[optB88-vdW] HfSeTe (P3m1): D(E) averaged from about 0.2 eV below to about 0.2 eV above EF = 0.147 states/eV per atom
[LDA] monoclinic PtTa2Te6 (platinum tantalum telluride) (C2/m, monoclinic): D(E) averaged from about 0.2 eV below to about 0.2 eV above EF = 0.464 states/eV per atom
[LDA] cubic Co-Pt compound CoPt7 (Fm-3m, cubic), biaxial ε∥ = +2%, (001) plane (remark: doubtful): D(E) averaged from about 0.2 eV below to about 0.2 eV above EF = 1.478 states/eV per atom
[r²SCAN] tetragonal U-Ir-Ga compound UIrGa5 (P4/mmm, tetragonal): D(E) averaged from about 0.2 eV below to about 0.2 eV above EF = 0.419 states/eV per atom